Simulation summary

compound	space group	functional	result
Ca4PbSn	P4/mmm, no. 123	r2SCAN meta-GGA	field gradient Vzz (Ca) -0.092 ×10²¹ V/m²; field gradient's asymmetry (Ca) 0.91; quadrupole coupling size (Ca) 0.091 MHz; highest NQR line (Ca) 0.018 MHz; field gradient Vzz (Pb) 0.42 ×10²¹ V/m²; field gradient's asymmetry (Pb) 0.00
K7BiO2	Cmmm, no. 65	r2SCAN+rVV10	field gradient Vzz (Bi) -49.9 ×10²¹ V/m²; field gradient's asymmetry (Bi) 1; quadrupole coupling size (Bi) 509 MHz; highest NQR line (Bi) 77.6 MHz; field gradient Vzz (O) 1.63 ×10²¹ V/m²; field gradient's asymmetry (O) 0.28